## orthorhombic Y4PtS2 [Cmcm], (011) surface, top layer Y (out of YS), then S (out of YS) and Y
DFT-r2SCAN results
specific surface energy: 0.90 J m⁻²

## trigonal LiYCu2P2 [P-3m1], (0001) surface, top layer a half layer of Li, then Cu
DFT-r2SCAN results
specific surface energy: 0.58 J m⁻²

## orthorhombic CuTaS3 [Pnma], (001) surface, top layer 2 S, then Ta
DFT-r2SCAN results
specific surface energy: 0.18 J m⁻²

## WN2 [P6422], (11-20) surface, 9.7 Å film
DFT-PBEsol results
specific surface energy: 2.57 J m⁻²

## triclinic Hg8Bi [P-1], (101) surface
r²SCAN+rVV10 results
specific surface energy: 0.49 J m⁻²

## LiZn5Ti12O30 [Amm2], (101) surface
DFT-r2SCAN results
specific surface energy: 0.93 J m⁻²

## TlS [R-3m], (0001) surface
DFT-r2SCAN results
specific surface energy: 0.21 J m⁻²

## rhombohedral PtNi2Si3 [R3m], (11-20) surface, slab thickness = 3.7 Å
r²SCAN+rVV10 results
remark: doubtful: it includes the strain energy of another functional's geometry
specific surface energy: 1.68 J m⁻²